DFT results

formula, symmetry, functional, rigidity modulus [GPa], Young's modulus (Y) [GPa], lateral contraction ratio ν, mass per unit volume [g cm⁻³], bulk modulus of elasticity [GPa], A_U
Ca6ZnIn5, Cmmm, r²SCAN, 23.1, 57.6, 0.24, 4.39, 37.6, 2.6